First-principles data

Crystal, Method, Remark, ε_s
amorphous Si63Ba37 oxynitride with 51% N, r2SCAN, a learned potential made the glass, 11.125